{"compound": "tetragonal SrHfO3 (110)", "space_group": "I4/mcm", "method": "band alignment in G0W0 (on r²SCAN's bands)", "remark": "from the mean of two faces 1.5 eV apart; about 1.8 eV more on a face of like energy; the crystal distorts in a learned potential", "surface ionisation potential of the most stable crystal face from one-shot GW [eV]": 6.58, "surface electron affinity χ at the G_0W_0 level [eV]": 0.16}
{"compound": "C1 La2 O5 (31-2)", "space_group": "C2/c", "method": "band alignment in G0W0 (on r²SCAN's bands)", "surface ionisation potential of the most stable crystal face from one-shot GW [eV]": 6.78, "EA (G0W0, most stable surface) [eV]": 0.29}
{"compound": "kyanite (Al2SiO5)", "system": "(001) facet", "method": "band alignment in G0W0 (on r²SCAN's bands)", "remark": "about 0.7 eV less on a face of like energy", "surface ionisation potential of the most stable crystal face from one-shot GW [eV]": 10.15, "EA (G0W0, most stable surface) [eV]": 0.75}
{"compound": "BaNd2Sc2O7", "space_group": "P42/mnm", "system": "(001) surface", "method": "band alignment in G0W0 (on r²SCAN's bands)", "remark": "from the mean of two faces 1.4 eV apart; 4f levels left out", "surface ionisation potential of the most stable crystal face from one-shot GW [eV]": 5.72, "EA (G0W0, most stable surface) [eV]": -0.22}